DFT results

r2SCAN gives SrHfSiO5 [C2/c] a maximum polar LO phonon wavenumber of 981 cm-1.
r2SCAN+U and HSE06 predicts that MnFeF₅ (manganese iron fluoride) [C2/c, No. 15] has a maximum polar LO phonon wavenumber of 674 cm-1.
r2SCAN predicts that Ba₃Te₂O₉ [P6₃/mmc, No. 194] has a maximum polar LO phonon wavenumber of 759 cm-1.
r2SCAN and r2SCAN+rVV10 predicts that cubic perovskite cesium calcium bromide [Pm3̄m, No. 221] has a maximum polar LO phonon wavenumber of 258 cm-1.
r2SCAN+U and HSE06 predicts that CaMnTi(PO₄)₃ [Cc, No. 9] has a maximum polar LO phonon wavenumber of 1260 cm-1.
r2SCAN and r2SCAN+rVV10 predicts that Bi₃B₅O₁₂ [Pnma, No. 62] has a maximum polar LO phonon wavenumber of 1445 cm-1.